DFT results

According to DFT-PBE, WGe$_2$SiO$_8$ in P3 has a cell volume V (Z = 1) of 247.6 Å³.